Crystal  Functional  Remark  Harmonic Allen-Feldman heat conductivity at room temperature [W/(m K)]  Thermal diffusivity D at room temperature [mm²/s]
Ge37Sb14Te39Se10 glass (at.%)  r²SCAN+rVV10  a learned potential made the glass; this method failed its lab check; its conductivities tend to be low  0.177  0.134
Bi2O3–PbO glass (49.3 mol% Bi2O3, 50.7 mol% PbO)  r²SCAN+rVV10  a learned potential made the glass; the cells have voids; this method failed its lab check; its conductivities tend to be low  0.371  0.209
HfO2–La2O3 glass (72.6 mol% HfO2, 27.4 mol% La2O3)  r²SCAN+rVV10  a learned potential made the glass; this method failed its lab check; its conductivities tend to be low  0.778  0.333
amorphous La46Hf36Si18 oxide  r²SCAN+rVV10  a learned potential made the glass; this method failed its lab check; its conductivities tend to be low  0.692  0.314
Sb19S81 glass (at.%)  r²SCAN+rVV10  a learned potential made the glass; this method failed its lab check; its conductivities tend to be low  0.159  0.116
amorphous Si75Al25 oxynitride with 49% N  r²SCAN+rVV10  a learned potential made the glass; this method failed its lab check; its conductivities tend to be low  1.19  0.583
Si37.3La2.8O22.2N37.7 glass  r²SCAN+rVV10  a learned potential made the glass; this method failed its lab check; its conductivities tend to be low  1.09  0.550
Al2O3–SiO2 glass (63.9 mol% Al2O3, 36.1 mol% SiO2)  r²SCAN+rVV10  a learned potential made the glass; this method failed its lab check; its conductivities tend to be low  1.36  0.582
amorphous Al50Hf50 oxynitride with 18% N  r²SCAN+rVV10  a learned potential made the glass; this method failed its lab check; its conductivities tend to be low  0.838  0.342
Ta2O5–La2O3–Nb2O5–TiO2 glass (45.9 mol% Ta2O5, 27.5 mol% La2O3, 10.1 mol% Nb2O5, 16.5 mol% TiO2)  r²SCAN+rVV10  a learned potential made the glass; this method failed its lab check; its conductivities tend to be low  0.689  0.310
amorphous Zn79Al21 oxide  r²SCAN+rVV10  a learned potential made the glass; this method failed its lab check; its conductivities tend to be low  0.750  0.284
amorphous Al70Zr24Si6 oxide  r²SCAN+rVV10  a learned potential made the glass; this method failed its lab check; its conductivities tend to be low  1.18  0.490
Ta2O5–PbO–Nb2O5 glass (42.6 mol% Ta2O5, 52.9 mol% PbO, 4.4 mol% Nb2O5)  r²SCAN+rVV10  a learned potential made the glass; this method failed its lab check; its conductivities tend to be low  0.518  0.251
Sn13Ge13Si11Te63 glass (at.%)  r²SCAN+rVV10  a learned potential made the glass; this method failed its lab check; its conductivities tend to be low  0.133  0.114
amorphous Ga61In15Zn13Si11 oxide  r²SCAN+rVV10  a learned potential made the glass; this method failed its lab check; its conductivities tend to be low  0.756  0.308
Ge9Se91 glass (at.%)  r²SCAN+rVV10  a learned potential made the glass; this method failed its lab check; its conductivities tend to be low  0.128  0.101
amorphous Hf31Zr29La21Nb19 oxide  r²SCAN+rVV10  a learned potential made the glass; this method failed its lab check; its conductivities tend to be low  0.817  0.347
amorphous Zr61Si29Y10 oxide  r²SCAN+rVV10  a learned potential made the glass; this method failed its lab check; its conductivities tend to be low  0.853  0.376
Ge40As13Te16S31 glass (at.%)  r²SCAN+rVV10  a learned potential made the glass; this method failed its lab check; its conductivities tend to be low  0.185  0.129
Bi2O3–Nb2O5–Al2O3 glass (63 mol% Bi2O3, 25 mol% Nb2O5, 12 mol% Al2O3)  r²SCAN+rVV10  a learned potential made the glass; this method failed its lab check; its conductivities tend to be low  0.542  0.265
amorphous La53Si30Ta17 oxide  r²SCAN+rVV10  a learned potential made the glass; this method failed its lab check; its conductivities tend to be low  0.611  0.294
amorphous Ge24Sb8Te68  r²SCAN+rVV10  a learned potential made the glass; this method failed its lab check; its conductivities tend to be low  0.132  0.113
amorphous Si50As20Te30  r²SCAN+rVV10  a learned potential made the glass; this method failed its lab check; its conductivities tend to be low  0.169  0.129
Ge19Sb45S36 glass (at.%)  r²SCAN+rVV10  a learned potential made the glass; this method failed its lab check; its conductivities tend to be low  0.158  0.115